Au4Si3 (R-3m) was studied in PBE+D3(BJ), where its cell volume (hexagonal axes) equals 365.0 Å³ and its number of atoms in the cell equals 21.